Simulation summary

## Sr24Hf5TiO36 (P-3)
r2SCAN0 results
magnetic moment: 0.0 μB per atom

## Li₁₂Cd₆In (No. 148)
DFT-r2SCAN results
magnetic moment: 0.0 μB per atom

## HgCd₂S₃ (No. 36)
DFT-r2SCAN results
magnetic moment: 0.0 μB per atom

## Na₂CoS₂ (No. 72)
DFT-HSE06 results
remark: doubtful: it relaxed to a cell whose proportions differ from the given one's by over 8%
magnetic moment: 0.6 μB per atom